Computed values

beta-Ga2O3 in C2/m, N on O's site next to Zr on Ga's site
functional: PBE0
remark: N_O–Zr_Ga(+5) may not be converged; the host may rearrange around N_O–Zr_Ga(+5)
(5+/2+) CTL above the VBM: 0.85 eV